Calculations on CuCe₂LiO₂Se₂ (P4̄m2) with r2SCAN yield an energy above the hull (EAH) of 14 meV/atom, a cohesion energy of 5.43 eV/atom and a crystal density of 6.25 g/cc.
With r2SCAN, we obtain for ZnCd₂ (P4₂/mnm) (without spin polarization) an E_form of 0.21 eV/atom.